SrCa2Sn4 in #15; DFT-r2SCAN; formation energy from the elements: -0.6 eV per atom
VZn13 in #12; DFT-r2SCAN; formation energy from the elements: 0.0 eV per atom
SrTiVO5 in C2/c; r2SCAN+U; formation energy from the elements: -3.1 eV per atom
ordered Al2Zr0.5Ti0.5O5 in #38; DFT-r2SCAN; formation energy from the elements: -3.3 eV per atom
Dy4GaSbS9 in #41; BEEF-vdW; formation energy from the elements: -1.6 eV per atom
Y3Co3In in Cmcm; DFT-r2SCAN; formation energy from the elements: -0.2 eV per atom
Lu5Cu4Al in P4/mmm; DFT-PBEsol; formation energy from the elements: -0.3 eV per atom
ordered SrSi0.5Ge0.5O3 in #51, superlattice, 2/2 stacking; SevenNet-l3i5 (machine-learned potential); formation energy from the elements: -2.4 eV per atom
MgScAg2 in #123; DFT-HSE06; formation energy from the elements: -0.3 eV per atom
FeNi2 in #12; DFT-r2SCAN; formation energy from the elements: -0.1 eV per atom
ScFeSi in P4/nmm; DFT-PBEsol; formation energy from the elements: -0.7 eV per atom
TiNbS4 in #10; r2SCAN+rVV10; formation energy from the elements: -1.3 eV per atom
C5H9Br4Hg2NO2 in #1; DFT (LDA) (remark: doubtful: it includes the strain energy of another functional's geometry); formation energy from the elements: -0.5 eV per atom
Li4Np3S8 in #166; DFT-r2SCAN; formation energy from the elements: -1.7 eV per atom
Rb2AuCuSe2 in C2/m; DFT-r2SCAN; formation energy from the elements: -0.9 eV per atom
Be2Si2BiSb3 in C2; PET-OMAD-S (machine-learned potential); formation energy from the elements: 0.1 eV per atom